Calculated properties

With DFT-r2SCAN, we obtain for Pd2CuAu3 [Cmmm] a field gradient Vzz (Cu) of -0.29 ×10²¹ V/m², a field gradient's asymmetry (Cu) of 0.58, a quadrupole coupling size (Cu) of 1.56 MHz and a highest NQR line (Cu) of 0.821 MHz.

Calculations on AgCoIrF6 [P-31c, No. 163] with r²SCAN+U yield a field gradient Vzz (F) of 12.9 ×10²¹ V/m² and a field gradient's asymmetry (F) of 0.79.

With r²SCAN+rVV10, we obtain for ordered Cs0.5K0.5Au2P [I-4m2, No. 119] a field gradient Vzz (Cs) of 8.65 ×10²¹ V/m², a field gradient's asymmetry (Cs) of 0.00, a quadrupole coupling size (Cs) of 0.718 MHz, a highest NQR line (Cs) of 0.154 MHz, a field gradient Vzz (K) of 1.45 ×10²¹ V/m² and a field gradient's asymmetry (K) of 0.00.

Calculations on K2CuCl4·2H2O [P42/mnm] with r²SCAN+U yield a field gradient Vzz (K) of 0.116 ×10²¹ V/m², a field gradient's asymmetry (K) of 0.00, a quadrupole coupling size (K) of 0.170 MHz, a highest NQR line (K) of 0.085 MHz, a field gradient Vzz (Cu) of -16.7 ×10²¹ V/m² and a field gradient's asymmetry (Cu) of 0.20.

With DFT-r2SCAN, we obtain for Na3Cr2PaSe6 [C2/m, No. 12] a field gradient Vzz (Cr) of -0.27 ×10²¹ V/m², a field gradient's asymmetry (Cr) of 0.15, a quadrupole coupling size (Cr) of 0.970 MHz and a highest NQR line (Cr) of 0.487 MHz.

Calculations on LaAuN [P4/nmm, No. 129] with DFT-r2SCAN yield a field gradient Vzz (La) of 8.37 ×10²¹ V/m², a field gradient's asymmetry (La) of 0.00, a quadrupole coupling size (La) of 41.7 MHz, a highest NQR line (La) of 8.93 MHz, a field gradient Vzz (N) of 5.19 ×10²¹ V/m² and a field gradient's asymmetry (N) of 0.00.

With DFT-r2SCAN, we obtain for LiSr2(CN2)I3 [Fd-3m, No. 227] a field gradient Vzz (Li) of 0.00 ×10²¹ V/m², a field gradient Vzz (Sr) of -2.89 ×10²¹ V/m², a field gradient's asymmetry (Sr) of 0.00, a quadrupole coupling size (Sr) of 21.3 MHz, a highest NQR line (Sr) of 3.56 MHz and a field gradient Vzz (C) of -4.16 ×10²¹ V/m².

With DFT-r2SCAN, we obtain for NaBa2TcH6 [Fm-3m, No. 225] a field gradient Vzz (Na) of 0.00 ×10²¹ V/m², a field gradient Vzz (Ba) of 0.00 ×10²¹ V/m², a field gradient Vzz (Tc) of 0.00 ×10²¹ V/m², a field gradient Vzz (H) of 0.84 ×10²¹ V/m², a field gradient's asymmetry (H) of 0.00 and a quadrupole coupling size (H) of 0.058 MHz.

Calculations on Sc2Rh3Au3 [Pmmm, No. 47] with DFT-r2SCAN yield a field gradient Vzz (Sc) of 0.44 ×10²¹ V/m², a field gradient's asymmetry (Sc) of 0.01, a quadrupole coupling size (Sc) of 2.36 MHz and a highest NQR line (Sc) of 0.506 MHz.

Calculations on Ba4Cu6F19 [I23, No. 197] with r²SCAN+U yield a field gradient Vzz (Ba) of 5.44 ×10²¹ V/m², a field gradient's asymmetry (Ba) of 0.00, a quadrupole coupling size (Ba) of 31.1 MHz, a highest NQR line (Ba) of 15.5 MHz, a field gradient Vzz (Cu) of 21.6 ×10²¹ V/m² and a field gradient's asymmetry (Cu) of 0.26.

With DFT-r2SCAN, we obtain for CuAg5 [Cm, No. 8] a field gradient Vzz (Cu) of -0.23 ×10²¹ V/m², a field gradient's asymmetry (Cu) of 0.25, a quadrupole coupling size (Cu) of 1.22 MHz and a highest NQR line (Cu) of 0.617 MHz.

With r²SCAN+U+rVV10, we obtain for BiMn2Cl8 [P-1] a field gradient Vzz (Bi) of 8.12 ×10²¹ V/m², a field gradient's asymmetry (Bi) of 0.92, a quadrupole coupling size (Bi) of 82.9 MHz, a highest NQR line (Bi) of 12.8 MHz, a field gradient Vzz (Mn) of 1.36 ×10²¹ V/m² and a field gradient's asymmetry (Mn) of 0.38.

With DFT-r2SCAN, we obtain for ruthenium monoboride [I41md, No. 109] a field gradient Vzz (Ru) of -3.65 ×10²¹ V/m², a field gradient's asymmetry (Ru) of 0.91, a quadrupole coupling size (Ru) of 40.5 MHz, a highest NQR line (Ru) of 10.9 MHz, a field gradient Vzz (B) of -0.33 ×10²¹ V/m² and a field gradient's asymmetry (B) of 0.40.

Calculations on CaMg2Ga [P4/nmm] with DFT-r2SCAN yield a field gradient Vzz (Ca) of 1.31 ×10²¹ V/m², a field gradient's asymmetry (Ca) of 0.00, a quadrupole coupling size (Ca) of 1.30 MHz, a highest NQR line (Ca) of 0.278 MHz, a field gradient Vzz (Ga) of -1.97 ×10²¹ V/m² and a field gradient's asymmetry (Ga) of 0.00.

Calculations on C12H12N4S2 [P21/c] with r²SCAN+rVV10 yield a field gradient Vzz (S) of -21.3 ×10²¹ V/m², a field gradient's asymmetry (S) of 0.84, a quadrupole coupling size (S) of 35.8 MHz and a highest NQR line (S) of 19.9 MHz.

Calculations on MgNbVO6 [P42nm, No. 102] with DFT-r2SCAN yield a field gradient Vzz (Mg) of 0.26 ×10²¹ V/m², a field gradient's asymmetry (Mg) of 0.51, a quadrupole coupling size (Mg) of 1.27 MHz, a highest NQR line (Mg) of 0.366 MHz, a field gradient Vzz (Nb) of -2.91 ×10²¹ V/m² and a field gradient's asymmetry (Nb) of 0.39.

Calculations on SrCoZn2Ga [P4/mmm, No. 123] with DFT-r2SCAN yield a field gradient Vzz (Ga) of -17.2 ×10²¹ V/m², a field gradient's asymmetry (Ga) of 0.00, a quadrupole coupling size (Ga) of 71.1 MHz and a highest NQR line (Ga) of 35.5 MHz.

With DFT-r2SCAN, we obtain for Zr6Rh5Zn [Immm, No. 71] a field gradient Vzz (Zn) of -1.92 ×10²¹ V/m², a field gradient's asymmetry (Zn) of 0.51, a quadrupole coupling size (Zn) of 5.65 MHz and a highest NQR line (Zn) of 1.62 MHz.

With DFT-r2SCAN, we obtain for Cs2In7Bi [P-4m2, No. 115] a field gradient Vzz (Cs) of -2.00 ×10²¹ V/m², a field gradient's asymmetry (Cs) of 0.77, a quadrupole coupling size (Cs) of 0.166 MHz, a highest NQR line (Cs) of 0.033 MHz, a field gradient Vzz (Bi) of -48.0 ×10²¹ V/m² and a field gradient's asymmetry (Bi) of 0.00.

With r²SCAN+rVV10, we obtain for PdV2Te6 [C2/m, No. 12] a field gradient Vzz (Pd) of -1.33 ×10²¹ V/m², a field gradient's asymmetry (Pd) of 0.91, a quadrupole coupling size (Pd) of 21.3 MHz, a highest NQR line (Pd) of 5.71 MHz, a field gradient Vzz (V) of -1.21 ×10²¹ V/m² and a field gradient's asymmetry (V) of 0.42.

With r²SCAN+rVV10, we obtain for KCaSbI6 [P312, No. 149] a field gradient Vzz (I) of 36.6 ×10²¹ V/m², a field gradient's asymmetry (I) of 0.46, a quadrupole coupling size (I) of 609 MHz and a highest NQR line (I) of 176 MHz.

With DFT-r2SCAN, we obtain for La2PdCu3 [Fmmm, No. 69] a field gradient Vzz (Pd) of 8.87 ×10²¹ V/m², a field gradient's asymmetry (Pd) of 0.16, a quadrupole coupling size (Pd) of 142 MHz and a highest NQR line (Pd) of 42.3 MHz.

With DFT-r2SCAN, we obtain for Sc2Pd2Sn [R-3m, No. 166] a field gradient Vzz (Sc) of 0.61 ×10²¹ V/m², a field gradient's asymmetry (Sc) of 0.00, a quadrupole coupling size (Sc) of 3.25 MHz, a highest NQR line (Sc) of 0.696 MHz, a field gradient Vzz (Pd) of -4.55 ×10²¹ V/m² and a field gradient's asymmetry (Pd) of 0.00.

With DFT-r2SCAN, we obtain for CrNiAs2 [Pnnm, No. 58] a field gradient Vzz (Cr) of 2.00 ×10²¹ V/m², a field gradient's asymmetry (Cr) of 0.53, a quadrupole coupling size (Cr) of 7.25 MHz, a highest NQR line (Cr) of 3.79 MHz, a field gradient Vzz (Ni) of 1.89 ×10²¹ V/m² and a field gradient's asymmetry (Ni) of 0.35.

Calculations on USn2F8 [C2/m] with r²SCAN+rVV10 yield a field gradient Vzz (Sn) of -18.5 ×10²¹ V/m² and a field gradient's asymmetry (Sn) of 0.34.

With DFT-r2SCAN, we obtain for CaYNi4In2 [Pmm2, No. 25] a field gradient Vzz (Ca) of 1.70 ×10²¹ V/m², a field gradient's asymmetry (Ca) of 0.25, a quadrupole coupling size (Ca) of 1.68 MHz, a highest NQR line (Ca) of 0.358 MHz, a field gradient Vzz (Y) of 2.58 ×10²¹ V/m² and a field gradient's asymmetry (Y) of 0.55.

With DFT-r2SCAN, we obtain for Sc3FeGa3Ge2 [P-62m, No. 189] a field gradient Vzz (Ga) of -9.34 ×10²¹ V/m², a field gradient's asymmetry (Ga) of 0.17, a quadrupole coupling size (Ga) of 38.6 MHz, a highest NQR line (Ga) of 19.4 MHz, a field gradient Vzz (Ge) of -7.49 ×10²¹ V/m² and a field gradient's asymmetry (Ge) of 0.00.

With r²SCAN+rVV10, we obtain for NaTlTcBr6 [P-31c] a field gradient Vzz (Na) of 0.30 ×10²¹ V/m², a field gradient's asymmetry (Na) of 0.04, a quadrupole coupling size (Na) of 0.757 MHz, a highest NQR line (Na) of 0.379 MHz, a field gradient Vzz (Tl) of -0.27 ×10²¹ V/m² and a field gradient's asymmetry (Tl) of 0.30.

With DFT-r2SCAN, we obtain for Zr3Ni2Cu4 [P-62m, No. 189] a field gradient Vzz (Zr) of -3.39 ×10²¹ V/m², a field gradient's asymmetry (Zr) of 0.23, a quadrupole coupling size (Zr) of 14.4 MHz, a highest NQR line (Zr) of 4.28 MHz, a field gradient Vzz (Ni) of 6.10 ×10²¹ V/m² and a field gradient's asymmetry (Ni) of 0.00.

With r²SCAN+rVV10, we obtain for Na3Y2TiTe6 [C2/m, No. 12] a field gradient Vzz (Y) of -0.33 ×10²¹ V/m², a field gradient's asymmetry (Y) of 0.19, a field gradient Vzz (Ti) of 6.64 ×10²¹ V/m², a field gradient's asymmetry (Ti) of 0.30, a quadrupole coupling size (Ti) of 39.7 MHz and a highest NQR line (Ti) of 8.42 MHz.

Calculations on NiRh2Zn3 [P-3m1, No. 164] with DFT-r2SCAN yield a field gradient Vzz (Ni) of 0.21 ×10²¹ V/m², a field gradient's asymmetry (Ni) of 0.00, a quadrupole coupling size (Ni) of 0.803 MHz and a highest NQR line (Ni) of 0.402 MHz.

Calculations on Zr2RhGa [P21/m, No. 11] with DFT-r2SCAN yield a field gradient Vzz (Rh) of 9.87 ×10²¹ V/m², a field gradient's asymmetry (Rh) of 0.04, a field gradient Vzz (Ga) of 7.30 ×10²¹ V/m², a field gradient's asymmetry (Ga) of 0.31, a quadrupole coupling size (Ga) of 30.2 MHz and a highest NQR line (Ga) of 15.3 MHz.